[r²SCAN+rVV10] monolayer WSe2 on Sc(0001) (remark: the sheet didn't stay whole): unrelaxed work of separation W_sep = 2.00 J/m², interfacial spacing = 2.00 Å, contact work function = 3.69 eV, vacuum level shift on adding the 2D layer = 0.316 eV
[r²SCAN+rVV10] Cu3Au(111) contact to bismuth oxychloride monolayer: unrelaxed work of separation W_sep = 0.400 J/m², interfacial spacing = 2.83 Å, contact work function = 4.92 eV, vacuum level shift on adding the 2D layer = -0.436 eV
[r²SCAN+rVV10] platinum(111) contact to tin disulfide monolayer: unrelaxed work of separation W_sep = 1.617 J/m², interfacial spacing = 2.059 Å, contact work function = 5.861 eV, vacuum level shift on adding the 2D layer = -0.665 eV
[r²SCAN+rVV10] monolayer MoS2 on Pd(110): unrelaxed work of separation W_sep = 1.644 J/m², interfacial spacing = 2.149 Å, contact work function = 4.797 eV